First-principles data

With DFT-r2SCAN, we obtain for tetragonal VMnRu₂ (space group P4/mmm) an energy above hull of 8 meV/atom, a cohesive energy of 5.40 eV/atom, a states at Fermi level of 0.49 per eV per atom, an unenhanced Sommerfeld coefficient of 4.60 mJ/(mol K²) and a density of 9.56 g/cm³.

Calculations on Y2Mg3Co2 (space group Cmmm) with DFT-r2SCAN yield an energy above hull of 28 meV/atom, a cohesive energy of 3.35 eV/atom, a states at Fermi level of 0.42 per eV per atom, an unenhanced Sommerfeld coefficient of 6.86 mJ/(mol K²) and a density of 3.93 g/cm³.

Calculations on monoclinic Ba₂Mg₃In₂ (space group C2/m) with DFT-r2SCAN yield an energy above hull of 64 meV/atom, a cohesive energy of 2.32 eV/atom, a states at Fermi level of 0.49 per eV per atom, an unenhanced Sommerfeld coefficient of 8.12 mJ/(mol K²) and a density of 4.18 g/cm³.

Calculations on ZrSiB glass (atomic ratio Zr:Si:B = 74:9:17) with DFT-r2SCAN (remark: a learned potential made the glass) yield a states at Fermi level of 0.84 per eV per atom and a bare Sommerfeld coefficient of 2.4 ×10⁻⁴ k_B/K per atom.

Calculations on SnS2O6F2 (space group P21/c) with r2SCAN+rVV10 yield a vibrational entropy (50 K) of 41 J/(mol K), a vibrational entropy (100 K) of 98 J/(mol K), a vibrational entropy (200 K) of 185 J/(mol K), a vibrational entropy (298 K) of 252 J/(mol K), a vibrational entropy (600 K) of 400 J/(mol K) and a vibrational entropy (1000 K) of 527 J/(mol K).

With DFT-r2SCAN, we obtain for tetragonal Ta₃Mn₄Ga (space group P4/mmm) an energy above hull of 64 meV/atom, a cohesive energy of 5.06 eV/atom, a states at Fermi level of 0.32 per eV per atom, an unenhanced Sommerfeld coefficient of 6.00 mJ/(mol K²), a density of 11.87 g/cm³ and a formation energy with spin-orbit coupling of -0.118 eV/atom.

Calculations on tetragonal MgPd₉Sb₂ (space group P4/mmm) with DFT-r2SCAN yield an energy above hull of 12 meV/atom, a cohesive energy of 4.08 eV/atom, a states at Fermi level of 0.23 per eV per atom, an unenhanced Sommerfeld coefficient of 6.5 mJ/(mol K²), a density of 10.68 g/cm³ and a formation energy with spin-orbit coupling of -0.428 eV/atom.

Calculations on cubic HfSb (space group P2₁3) with DFT-r2SCAN yield an energy above hull of 12 meV/atom, a cohesive energy of 5.07 eV/atom, a states at Fermi level of 0.40 per eV per atom, an unenhanced Sommerfeld coefficient of 1.86 mJ/(mol K²), a density of 11.29 g/cm³ and a formation energy with spin-orbit coupling of -0.614 eV/atom.

Calculations on trigonal HfMoSi₂C₄ (space group P3m1) with PBEsol+DMFT yield an electronic heat capacity coefficient γ of 4.672 mJ/(mol K²).

With DFT-r2SCAN, we obtain for CuAl (space group P-6m2) an energy above hull of 101 meV/atom, a cohesive energy of 3.88 eV/atom, a states at Fermi level of 0.21 per eV per atom, an unenhanced Sommerfeld coefficient of 0.98 mJ/(mol K²) and a density of 5.66 g/cm³. As measured, CuAl (body-centered orthorhombic) has a density of 5.13 g/cm³.

With r2SCAN+rVV10, we obtain for trigonal Mo₂SeS₃ (space group P3m1) an isochoric heat capacity (50 K) of 17.4 J/(mol K), an isochoric heat capacity (100 K) of 55.8 J/(mol K), an isochoric heat capacity (200 K) of 108.0 J/(mol K), an isochoric heat capacity (298 K) of 127.8 J/(mol K), an isochoric heat capacity (600 K) of 144.0 J/(mol K) and an isochoric heat capacity (1000 K) of 147.6 J/(mol K).

Calculations on tetragonal BaSeO₄ (space group I4₁/a) with DFT-r2SCAN yield an isochoric heat capacity (50 K) of 34.8 J/(mol K), an isochoric heat capacity (100 K) of 64.8 J/(mol K), an isochoric heat capacity (200 K) of 96.0 J/(mol K), an isochoric heat capacity (298 K) of 113.4 J/(mol K), an isochoric heat capacity (600 K) of 136.8 J/(mol K) and an isochoric heat capacity (1000 K) of 144.6 J/(mol K).

With DFT-r2SCAN, we obtain for orthorhombic Mn₂Co₃Si (space group Cmmm) an energy above hull of 58 meV/atom, a cohesive energy of 4.55 eV/atom, a states at Fermi level of 0.41 per eV per atom, an unenhanced Sommerfeld coefficient of 5.82 mJ/(mol K²) and a density of 7.81 g/cm³.

Calculations on tetragonal MnSn₂ (space group I4/mcm) with DFT-r2SCAN yield an energy above hull of 62 meV/atom, a cohesive energy of 3.22 eV/atom, a states at Fermi level of 0.43 per eV per atom, an unenhanced Sommerfeld coefficient of 3.06 mJ/(mol K²), a density of 7.47 g/cm³ and a formation energy with spin-orbit coupling of 0.030 eV/atom. In the lab, MnSn2 (tetragonal, I4/mcm) shows a formation enthalpy of -27.4 kJ/mol (298 K).

Calculations on the (101̄0) face of hexagonal V₂CrB₆ (space group P6/mmm) (4.4 Å film) with PBEsol+DMFT yield an electronic heat capacity coefficient γ of 7.245 mJ/(mol K²).

With self-consistent phonons (a learned potential corrected by r2SCAN, on DFT's structure as the potential relaxed it when warm), we obtain for Ba3V2O8 (space group R-3m) (temperature: 300) a vibrational free energy at 300 K by SCPH in a potential corrected to r2SCAN of 21.6 meV per atom, a vibrational entropy at 300 K by SCPH in a potential corrected to r2SCAN of 324 J/(mol K), a temperature from which it is stable by SCPH in a potential corrected to r2SCAN of 0.0 K and an anharmonicity σ, without zero-point motion, at 300 K by SCPH in a potential corrected to r2SCAN of 0.21.